r²SCAN gives La2AgZn3Sn4 (P-4m2) an energy above the hull (EAH) of 38 meV/atom, an energy of cohesion of 3.27 eV/atom, a DOS at EF of 0.25 per eV per atom, a Sommerfeld constant without mass enhancement of 6.0 mJ/(mol K²), a ρ_calc of 7.37 g/cm^3 and a formation enthalpy with spin-orbit coupling of -0.454 eV/atom.

PBEsol+DMFT gives tetragonal Hf-Pd-Al compound HfPd2Al (I4/mmm) a Sommerfeld parameter γ of 5.220 mJ/(mol K²).

r2SCAN+rVV10 predicts that monoclinic nickel rhodium telluride Ni5RhTe12 (C2/m) has an energy above the hull (EAH) of 10 meV/atom, an energy of cohesion of 3.63 eV/atom, a DOS at EF of 0.46 per eV per atom, a Sommerfeld constant without mass enhancement of 19.4 mJ/(mol K²), a ρ_calc of 7.50 g/cm^3 and a formation enthalpy with spin-orbit coupling of -0.274 eV/atom.

r2SCAN+rVV10 gives tetragonal magnesium beryllium telluride MgBeTe2 (I-42d) a heat capacity at constant volume (50 K) of 31.2 J/(mol K), a heat capacity at constant volume (100 K) of 54.4 J/(mol K), a heat capacity at constant volume (200 K) of 79.2 J/(mol K), a heat capacity at constant volume (298 K) of 88.8 J/(mol K), a heat capacity at constant volume (600 K) of 96.8 J/(mol K) and a heat capacity at constant volume (1000 K) of 98.8 J/(mol K).

r²SCAN predicts that Mg2Cu3Al (P63/mmc) has an energy above the hull (EAH) of 0.0 meV/atom, an energy of cohesion of 3.35 eV/atom, a DOS at EF of 0.27 per eV per atom, a Sommerfeld constant without mass enhancement of 3.78 mJ/(mol K²) and a ρ_calc of 5.05 g/cm^3.

r²SCAN gives hexagonal magnesium iridium boride MgIrB (P6222) an energy above the hull (EAH) of 0.0 meV/atom, an energy of cohesion of 5.51 eV/atom, a DOS at EF of 0.24 per eV per atom, a Sommerfeld constant without mass enhancement of 1.71 mJ/(mol K²), a ρ_calc of 9.97 g/cm^3 and a formation enthalpy with spin-orbit coupling of -0.487 eV/atom.

r2SCAN, quasi-harmonic to first order, at constant pressure, with the electrons' part, if any gives cubic magnesium zinc selenide MgZn3Se4 (P-43m) a r2SCAN-calculated heat capacity Cp at 300 K of 188.8 J/(mol K).

r²SCAN predicts that Mn3Ge (Pmmn) has a heat capacity at constant volume (50 K) of 22.0 J/(mol K), a heat capacity at constant volume (100 K) of 60.4 J/(mol K), a heat capacity at constant volume (200 K) of 86.8 J/(mol K) and a heat capacity at constant volume (298 K) of 93.6 J/(mol K).

r²SCAN predicts that Au5GeBi (P4/mmm) has an energy above the hull (EAH) of 147 meV/atom, an energy of cohesion of 3.18 eV/atom, a DOS at EF of 0.43 per eV per atom, a Sommerfeld constant without mass enhancement of 7.07 mJ/(mol K²), a ρ_calc of 14.61 g/cm^3 and a formation enthalpy with spin-orbit coupling of 0.171 eV/atom.

r2SCAN, quasi-harmonic to first order, at constant pressure, with the electrons' part, if any predicts that cubic lithium magnesium phosphide LiMgP (P-43m) has a r2SCAN-calculated heat capacity Cp at 300 K of 66.3 J/(mol K).

r²SCAN predicts that ScIrCuSn (F-43m) has an energy above the hull (EAH) of 110 meV/atom, an energy of cohesion of 5.11 eV/atom, a DOS at EF of 0.48 per eV per atom, a Sommerfeld constant without mass enhancement of 4.48 mJ/(mol K²), a ρ_calc of 10.54 g/cm^3 and a formation enthalpy with spin-orbit coupling of -0.523 eV/atom.

r²SCAN gives Sc4Co3Ga16 (P4/mmm) an energy above the hull (EAH) of 3 meV/atom, an energy of cohesion of 3.76 eV/atom, a DOS at EF of 0.17 per eV per atom, a Sommerfeld constant without mass enhancement of 9.4 mJ/(mol K²) and a ρ_calc of 6.68 g/cm^3.